formula  symmetry  method  result
Ga3S4  C2/m, #12  r2SCAN+rVV10  conventional cell volume 1965 Å³; number of formula units Z 12; volume per atom 23.39 Å³
Ba8Bi4OH2  I4/mmm  DFT-r2SCAN  conventional cell volume 1065 Å³; number of atoms in the cell 30
LaSiAs3  Pna2_1, #33  DFT-r2SCAN  conventional cell volume (40 atoms) 975.2 Å³; volume per atom 24.38 Å³
NbRuO4  Cmmm, #65  DFT-PBEsol  conventional cell volume 132.4 Å³; number of atoms in the cell 12